First-principles data

Sr₂IrAl₂ [C2/m, monoclinic] was studied in MACE-MPA-0 (machine-learned potential), where its unit cell volume equals 540.1 Å³ and its number of formula units Z equals 4.